Computed values

Crystal, Space group, Functional, Result
Hf3Ti2N5, C2/m, PBE, unit-cell volume 220.0 Å³; number of formula units Z 2
Ba2ZrON2, P4/nmm, B3LYP, unit-cell volume (Z = 2) 241.0 Å³
Cm3CdO4, R-3m, LDA+U, "unit-cell volume (hexagonal axes, 24 atoms) 351.4 Å³"
CuBiSe2, P3m1, SevenNet-l3i5 (machine-learned potential), unit-cell volume 110.9 Å³; number of atoms in the cell 4; volume per atom 27.73 Å³
AlNbO4, F-43m, r²SCAN+D3(BJ)-ATM, unit-cell volume 564.6 Å³; number of atoms in the cell 24
CsPtH, Cmcm, r2SCAN, unit-cell volume 315.2 Å³; number of formula units Z 4
MgNiIn2, Cmcm, r2SCAN, unit-cell volume 306.2 Å³; number of atoms in the cell 16; volume per atom 19.14 Å³
BaCdPt2In, F222, LDA, unit-cell volume 454.5 Å³; number of atoms in the cell 20; volume per atom 22.72 Å³
Ag2PbPAs, P4mm, PBEsol, unit-cell volume (Z = 1) 117.3 Å³
MgHgZnS3, P3m1, MACE-MPA-0 (machine-learned potential), unit-cell volume (Z = 1) 141.0 Å³
Cs3LiMoWO8, P3m1, AM05, unit-cell volume 280.0 Å³; number of formula units Z 1; volume per atom 20.00 Å³
Ba10CaLa, I4/mmm, PET-MAD-S 1.6 (machine-learned potential), unit-cell volume 1388 Å³; number of atoms in the cell 24
MgTi3Mo2Cu2, P4/mmm, r2SCAN, unit-cell volume (8 atoms) 123.2 Å³
Zr4AgIn, P2/m, HISS, unit-cell volume (6 atoms) 132.2 Å³; volume per atom 22.04 Å³
Mg5ZnSSe2Te3, Pm, r2SCAN, unit-cell volume (12 atoms) 339.9 Å³; volume per atom 28.32 Å³
Al7P4Sb3, R3, r2SCAN, unit-cell volume (hexagonal axes) 1005 Å³; number of atoms in the cell 42